First-principles data

## LiPd2Sn [Fm-3m]
r²SCAN results
color coordinate L*: 79
a*: 8
CIELAB yellow-blue coordinate b*: 22
C*_ab: 24